First-principles data

Compound  Symmetry  Theory  Remark  Result
PtCoLa2Ge4  #38  r2SCAN  -  volume of the conventional unit cell 322.5 Å³; number of formula units Z 2; volume per atom 20.15 Å³
Cu2CaSiS4  I-42m  PET-OMAD-S (machine-learned potential)  -  unit cell volume (16 atoms) 303.4 Å³
MnFeAs  P-62m  PBEsol  -  unit cell volume 111.7 Å³; number of atoms in the cell 9
Hf2Sc3N4  #166  PET-OMAD-S (machine-learned potential)  -  conventional cell volume (hexagonal axes) 339.9 Å³; number of formula units Z 3
Al2GeSe3Br2  P-3m1  r2SCAN+D4  -  unit-cell volume 444.2 Å³; number of formula units Z 2; volume per atom 27.76 Å³
MnKF3  #11  PBEsol  not the ground state  unit-cell volume 289.5 Å³; number of formula units Z 4
VMg2O3  #164  rSCAN  doubtful: a missing or small moment may come from starting with too little spin, or none  unit cell volume 53.86 Å³; number of formula units Z 1
ordered CdS0.5Te0.5  #122  HSE06  -  conventional cell volume (16 atoms) 480.6 Å³